Compound  Space group  Case  Theory  Remark  Result
orthorhombic CrPd₃O₆  No. 65  -  DFT-r2SCAN  has imaginary modes; without LO-TO splitting  ω_max(Γ) 714 1/cm
PdGe  P213  -  HSE12s  -  density of electronic states g(E) within roughly 0.2 eV on either side of the Fermi level 0.250 states/eV per atom
trigonal Sn₂FeLa₆S₁₄  No. 143  -  DFT-r2SCAN  -  mh* (∥ c) 2.5 m_e
CuAu-ordered AlGaAs₂  -  arsenic self-interstitial  DFT-HSE06  -  (+3/+1) defect level above the top of the valence band 0.14 eV; (+3/+1) defect level below the bottom of the conduction band 1.70 eV; (+1/0) defect level above the top of the valence band 0.46 eV; (+1/0) defect level below the bottom of the conduction band 1.38 eV; (0/−1) defect level above the top of the valence band 0.84 eV; (0/−1) defect level below the bottom of the conduction band 1.01 eV
cubic AuNi₃O  No. 221  -  SOGGA  -  bulk modulus K 217 GPa
tetragonal Pt₂RuV  No. 123  -  DFT-r2SCAN  -  interband contribution to ε2 at 0.5 eV 41; interband contribution to ε2 at 0.75 eV 39; interband contribution to ε2 at 1 eV 41; interband contribution to ε2 at 1.25 eV 41; interband contribution to ε2 at 1.5 eV 44; interband contribution to ε2 at 2 eV 47
monoclinic Rb₂Mg(SeO₄)₂·6H₂O  No. 14  -  DFT-r2SCAN  -  main component Vzz of the EFG tensor at Rb 2.05 ×10²¹ V/m²; rubidium electric field gradient (EFG) asymmetry parameter 0.75; Rb quadrupolar coupling constant CQ (absolute value) 6.63 MHz; highest Rb NQR frequency 3.62 MHz; main component Vzz of the EFG tensor at Mg -0.99 ×10²¹ V/m²; magnesium electric field gradient (EFG) asymmetry parameter 0.37
tetragonal lanthanum copper oxytelluride  No. 129  electrons  HSE06 with spin–orbit coupling  -  S at carrier concentration 1e+18 cm⁻³ and T = 300 K -406 μV/K; S at carrier concentration 1e+19 cm⁻³ and T = 300 K -216 μV/K; S at carrier concentration 1e+20 cm⁻³ and T = 300 K -116 μV/K; S at carrier concentration 1e+21 cm⁻³ and T = 300 K -80 μV/K
PrH₂(111) on top of CaGeN₂(101), lattice match 2  -  -  r2SCAN+rVV10  -  shortest film–substrate distance 2.17 Å; interface dipole 0.734 eV
hexagonal CrBeLa₃S₇  No. 173  at 300 K  DFT-r2SCAN  -  phonon thermal conductivity (κph) 2.5 W/m-K; lattice thermal conductivity κl in the absence of isotopic disorder 2.5 W/m-K; κ_lat (grain size 100 nm) 1.7 W/m-K; lattice thermal diffusivity (D_lat) 1.5 mm²/s; volumetric specific heat at constant volume 1.66 MJ/(m³ K); heat-capacity-weighted mean anharmonic linewidth relative to frequency (%) 1.5
hexagonal Sc₂AsTe  No. 194  -  DFT-r2SCAN  metallic, and in good metals electrons carry most of the heat  electronic thermal conductivity from the Wiedemann–Franz law at 300 K 28 W/m-K; bulk/shear modulus ratio 1.50; longitudinal elastic wave velocity (vl) 5.34 km s⁻¹; transverse elastic wave velocity vt 3.17 km s⁻¹; mean sound velocity vm 3.52 km s⁻¹; Debye temperature θD 369 K; κph,min 0.81 W/m-K
monoclinic Y₂CaSe₂S₂(111)  No. 10  S termination above CaY₂Se₂, from the bulk band edges  DFT-HSE06  -  surface ionization potential 5.8 eV
orthorhombic ZnAuCaSr  No. 38  -  DFT-r2SCAN  -  average Bader charge of Sr 1.30 e; average Bader charge of Ca 1.33 e; average Bader charge of Au -1.70 e; average Bader charge of Zn -0.93 e
monoclinic Mg(HSO₄)₂·H₂O  No. 14  -  r2SCAN+rVV10  -  energy above the convex hull 0.0 meV/atom; cohesive energy Ec 4.27 eV/atom; crystallographic density Dx 2.52 g/cm3
SrCo2Sb2  I4/mmm  (100) surface, 8.6 Å film  PBEsol+DMFT  -  computed energy band gap 0.0 eV
tetragonal GaInNi₆  No. 123  neutral gallium-on-indium antisite defect, 32-atom cell  DFT-PBEsol  -  density of electronic states g(E) within roughly 0.4 eV on either side of the Fermi level 1.065 states/eV per atom; spin polarization ratio near the Fermi energy -27.81 %; largest single-site spin moment (m_max) 0.331 Bohr magnetons
orthorhombic Ba₅B₃O₉Cl  No. 20  -  DFT-r2SCAN  signs depend on the cell's orientation  piezoelectric stress constant (e14) -0.03 C m⁻²; piezoelectric stress constant (e25) -0.29 C m⁻²; piezoelectric stress constant (e36) 0.13 C m⁻²
rhombohedral RuTa₄  No. 166  spin-orbit: if heavy  the Boltzmann equation for a metal (on r2SCAN's electron-phonon coupling, with PBEsol's spin-orbit correction)  -  r2SCAN electron-phonon resistivity at 300 K, SOC-corrected where applicable 12.91 micro-ohm cm; ρph(300 K) along the best-conducting direction (r2SCAN, SOC-corrected where applicable) 11.67 micro-ohm cm; ρ_max/ρ_min over directions (r2SCAN, SOC-corrected where applicable) 1.41; electron MFP at 300 K (r²SCAN, incl. SOC correction if any) 10.7 nm; electron momentum relaxation time at 300 K (Drude model) 14.87 fs; line resistivity at 8 nm linewidth and 300 K (square cross-section, r2SCAN with any spin-orbit coupling correction) 25.0 micro-ohm cm
Hf3FeIr2  P4/mmm  on the lattice of Hf3FeCo2  PBEsol+DMFT  -  largest persistent d-electron local moment in the paramagnet 0.596 Bohr magnetons; max. instantaneous d moment 1.718 Bohr magnetons; quasiparticle mass enhancement 1.403
triclinic Hg₂CdS₃  No. 1  -  rVV10  -  atomic volume 24 Å³/atom
InP(110) on top of Bi₄Si₃O₁₂(110)  -  -  r2SCAN+rVV10  -  ideal work of separation (W_sep) 0.56 J m⁻²; shortest film–substrate distance 1.63 Å; interface dipole 0.10 eV
PtCoO₂(0001) on top of Tb(101̄0), lattice match 4  -  -  r2SCAN+rVV10  -  ideal work of separation (W_sep) 6.42 J m⁻²; shortest film–substrate distance 2.69 Å; Φ(film) − Φ(substrate) 1.88 eV
monoclinic BiAuSb₂  No. 12  -  r2SCAN+rVV10  -  bulk modulus K 65 GPa
tetragonal Sn₂KCl₅  No. 140  -  r2SCAN+rVV10  -  one-dimensional rms displacement of K atoms at 0 K 0.072 Å; one-dimensional rms displacement of Sn atoms at 0 K 0.052 Å; one-dimensional rms displacement of Cl atoms at 0 K 0.066 Å